First-principles data

1. tetragonal BiSn5In4 in P4/mmm, tin-119 Mössbauer spectra: r²SCAN site-averaged isomer shift δIS (CaSnO3 or SnO2 reference) 2.95 mm/s
2. monoclinic SnPt2Hf2Ge in Pm, tin-119 Mössbauer spectra: r²SCAN site-averaged isomer shift δIS (CaSnO3 or SnO2 reference) 1.43 mm/s
3. rhombohedral Sn4HgSe8 in R-3m, tin-119 Mössbauer spectra: r2SCAN+rVV10 site-averaged isomer shift δIS (CaSnO3 or SnO2 reference) 1.91 mm/s
4. HfCo4Sn6 in I-42m, 119Sn Mössbauer spectrum: r²SCAN site-averaged isomer shift δIS (CaSnO3 or SnO2 reference) 1.82 mm/s
5. orthorhombic Sn3PtCa2 in Fmmm, tin-119 Mössbauer spectra: r²SCAN site-averaged isomer shift δIS (CaSnO3 or SnO2 reference) 1.89 mm/s
6. orthorhombic Sn3Ba2Sb in Fmmm, tin-119 Mössbauer spectra: r²SCAN site-averaged isomer shift δIS (CaSnO3 or SnO2 reference) 2.43 mm/s
7. tetragonal Sn3AuPt4Ba2 in P-4m2, tin-119 Mössbauer spectra: r²SCAN site-averaged isomer shift δIS (CaSnO3 or SnO2 reference) 1.82 mm/s
8. LaNiAgSn2 in P4/nmm, 119Sn Mössbauer spectrum: r²SCAN site-averaged isomer shift δIS (CaSnO3 or SnO2 reference) 1.77 mm/s
9. monoclinic Sn4Co2BaO11 in C2/c, tin-119 Mössbauer spectra: r²SCAN site-averaged isomer shift δIS (CaSnO3 or SnO2 reference) 0.22 mm/s
10. tetragonal Sn4Pt3PdCa2 in P-4m2, tin-119 Mössbauer spectra: r²SCAN site-averaged isomer shift δIS (CaSnO3 or SnO2 reference) 1.65 mm/s
11. Y2Ag2Sn3 in Cmcm, 119Sn Mössbauer spectrum: r²SCAN site-averaged isomer shift δIS (CaSnO3 or SnO2 reference) 1.85 mm/s
12. orthorhombic Sn3RhNb12 in Pmmm, tin-119 Mössbauer spectra: r²SCAN site-averaged isomer shift δIS (CaSnO3 or SnO2 reference) 1.41 mm/s
13. monoclinic Sn5AlAu4 in C2/m, tin-119 Mössbauer spectra: r²SCAN site-averaged isomer shift δIS (CaSnO3 or SnO2 reference) 2.65 mm/s